{"formula": "La3Rh2Ge3", "sg": "#63", "xc": "r²SCAN", "volume of the unit cell (32 atoms) [Å³]": 736.0}
{"formula": "AgW4N6", "sg": "#25", "xc": "r²SCAN", "volume of the unit cell [Å³]": 135.4, "number of formula units Z": 1}
{"formula": "NaPF6", "sg": "#148", "xc": "r2SCAN0", "volume of the conventional unit cell (hexagonal axes) [Å³]": 304.8, "number of formula units Z": 3, "volume per atom [Å³]": 12.70}
{"formula": "ordered CdSe0.5S0.5", "sg": "#65", "xc": "LDA", "unit cell volume [Å³]": 426.1, "number of atoms in the cell": 16, "volume per atom [Å³]": 26.63}
{"formula": "Rb2K2OBr2", "sg": "I4/mmm", "xc": "r2SCAN+rVV10", "unit-cell volume [Å³]": 450.2, "number of formula units Z": 2, "volume per atom [Å³]": 32.16}
{"formula": "Rh2Si", "sg": "#62", "xc": "LAK", "cell volume V (12 atoms) [Å³]": 164.4}
{"formula": "KAcS2", "sg": "#227", "xc": "r2SCAN+rVV10", "cell volume [Å³]": 1955, "number of formula units Z": 16}
{"formula": "palmierite-type Ba3V2O8", "xc": "revPBE+D3", "volume of the conventional unit cell (hexagonal axes, Z = 3) [Å³]": 623.2, "volume per atom [Å³]": 15.98}
{"formula": "Ti2Mn3Sb2", "sg": "#160", "xc": "r²SCAN", "unit cell volume (hexagonal axes, 21 atoms) [Å³]": 369.4}
{"formula": "ordered Sn0.2Si0.8C", "sg": "#160", "xc": "r²SCAN", "unit cell volume (hexagonal axes) [Å³]": 342.6, "number of atoms in the cell": 30}
{"formula": "Rb2ZnSnTe4", "sg": "#121", "xc": "HSE", "volume of the unit cell (Z = 2) [Å³]": 581.8}
{"formula": "InAl4N5", "sg": "R-3m", "xc": "SevenNet-l3i5 (machine-learned potential)", "unit cell volume (hexagonal axes) [Å³]": 279.6, "number of formula units Z": 3}
{"formula": "HfPtNi2", "sg": "#123", "xc": "HSE", "unit cell volume (4 atoms) [Å³]": 55.34}
{"formula": "RhCo3Pt2", "sg": "#164", "xc": "r²SCAN", "conventional cell volume [Å³]": 78.99, "number of formula units Z": 1}
{"formula": "GaAl3O6", "sg": "#7", "xc": "HSE", "volume of the conventional unit cell [Å³]": 175.0, "number of formula units Z": 2}
{"formula": "NiIn8Se7", "sg": "#160", "xc": "r2SCAN+rVV10", "volume of the unit cell (hexagonal axes, Z = 3) [Å³]": 1289, "volume per atom [Å³]": 26.86}
{"formula": "B28O41Cl2", "sg": "#5", "xc": "r2SCAN+rVV10", "volume of the conventional unit cell (142 atoms) [Å³]": 1420}
{"formula": "La12Ni23Rh36Ga", "sg": "P-6m2", "xc": "r²SCAN", "unit cell volume (Z = 1) [Å³]": 1156}
{"formula": "Ba3NiRu2Ir3As6", "sg": "#22", "xc": "PET-OMat-S (machine-learned potential)", "unit-cell volume [Å³]": 1304, "number of formula units Z": 4, "volume per atom [Å³]": 21.73}
{"formula": "Tl2Ga2SeTe3", "sg": "#42", "xc": "PET-OMAD-S (machine-learned potential)", "conventional cell volume [Å³]": 913.8, "number of formula units Z": 4, "volume per atom [Å³]": 28.56}
{"formula": "InGa3O6", "sg": "#2", "xc": "r²SCAN", "volume of the conventional unit cell [Å³]": 227.4, "number of formula units Z": 2}
{"formula": "rhombohedral AlLaO3", "sg": "#167", "xc": "GGA-PBE", "conventional cell volume (hexagonal axes, 30 atoms) [Å³]": 336.3}
{"formula": "WMoN2", "sg": "Cm", "xc": "GGA-PBE", "cell volume V [Å³]": 326.4, "number of atoms in the cell": 32}
{"formula": "Sn2Ge2SSe3", "sg": "#6", "xc": "rev-vdW-DF2", "volume of the unit cell [Å³]": 197.9, "number of formula units Z": 1}
{"formula": "NbRhSb", "sg": "F-43m", "xc": "GGA-PBE", "unit-cell volume [Å³]": 240.5, "number of formula units Z": 4, "volume per atom [Å³]": 20.04}
{"formula": "Ga4AsN3", "sg": "#215", "xc": "GGA-PBEsol", "cell volume V [Å³]": 110.5, "number of atoms in the cell": 8, "volume per atom [Å³]": 13.82}
{"formula": "Ta2NiAl3", "sg": "#166", "xc": "GGA-PBEsol", "unit-cell volume (hexagonal axes) [Å³]": 260.9, "number of formula units Z": 3}
{"formula": "CuAgSb", "sg": "#129", "xc": "GGA-PBEsol", "unit cell volume (6 atoms) [Å³]": 107.4}
{"formula": "Bi3AuSe2", "sg": "#164", "xc": "r2SCAN+D4", "volume of the conventional unit cell [Å³]": 335.5, "number of atoms in the cell": 12}
{"formula": "Mg2GeS4", "sg": "#227", "xc": "r²SCAN", "conventional cell volume (56 atoms) [Å³]": 1095}
{"formula": "TiNi5Pt6", "sg": "#65", "xc": "r²SCAN", "volume of the unit cell [Å³]": 321.6, "number of atoms in the cell": 24, "volume per atom [Å³]": 13.40}
{"formula": "Ni5SiB2", "sg": "I4/mcm", "xc": "r²SCAN", "cell volume V [Å³]": 297.9, "number of atoms in the cell": 32}